According to DFT-r2SCAN, NiAg2Sn4 in C2/m, monoclinic has a ⟨d⟩ from the Ni site to its 8 NNs of 2.675 angstrom.